Calculated properties

Compound; Symmetry; Method; Result
RbPuH2Br8; P-1; r2SCAN+rVV10; "occupied H 1s band center relative to the valence band maximum -4.78 eV; 4p orbital population per Br atom (occupied states) 5.2; occupied Br 4p band center relative to the valence band maximum -1.35 eV"
Cs₂NbI₄Br₂; I4/mmm; r2SCAN+rVV10; occupied Br 4p band center relative to the valence band maximum -3.20 eV
BaYAuSe₃; P2₁/m; r2SCAN+rVV10; occupied Se 4p band center relative to the valence band maximum -2.68 eV
Rb2UBr2Cl4; C2/m; r2SCAN+U; "occupied Br 4p band center relative to the valence band maximum -1.84 eV; 3p orbital population per Cl atom (occupied states) 5.4; occupied Cl 3p band center relative to the valence band maximum -2.55 eV"
MgSiAsP; Cc; r2SCAN; occupied P 3p band center relative to the valence band maximum -2.54 eV
KInAs; C2/m; r2SCAN+rVV10; "occupied As 4s band center relative to the valence band maximum -10.31 eV; 4p orbital population per As atom (occupied states) 4.1; occupied As 4p band center relative to the valence band maximum -2.19 eV"
Na₂Rh₂NpS₆; C2/m; r2SCAN; occupied S 3p band center relative to the valence band maximum -3.02 eV
CsNdZnSe₃; Cmcm; r2SCAN+rVV10; occupied Se 4p band center relative to the valence band maximum -1.60 eV
ordered TlI₀.₈Br₀.₂; Immm; r2SCAN+rVV10; occupied Br 4p band center relative to the valence band maximum -2.17 eV
BaGd2S4; Pnma; r2SCAN+rVV10; occupied S 3p band center relative to the valence band maximum -1.63 eV
RbBiCdSe₃; P2₁/m; r2SCAN+rVV10; "occupied Cd 4d band center relative to the valence band maximum -7.92 eV; 4p orbital population per Se atom (occupied states) 4.9; occupied Se 4p band center relative to the valence band maximum -1.59 eV"
CuMnScSe3; P21/m; r2SCAN; occupied Se 4p band center relative to the valence band maximum -3.39 eV
Rb2AgBrCl6; I4/mmm; r2SCAN+rVV10; occupied Cl 3p band center relative to the valence band maximum -2.82 eV
RbNaThSe₃; P2₁/m; r2SCAN+rVV10; occupied Se 4p band center relative to the valence band maximum -1.28 eV
AgGa3As2Se2; P-4m2; r2SCAN; "occupied As 4s band center relative to the valence band maximum -11.25 eV; 4p orbital population per As atom (occupied states) 3.6; occupied As 4p band center relative to the valence band maximum -3.33 eV; 4p orbital population per Se atom (occupied states) 4.6; occupied Se 4p band center relative to the valence band maximum -3.14 eV"
C₁₈H₄₈Si₄Sn; R3; r2SCAN+rVV10; "occupied C 2p band center relative to the valence band maximum -4.20 eV; 1s orbital population per H atom (occupied states) 0.6; occupied H 1s band center relative to the valence band maximum -4.43 eV"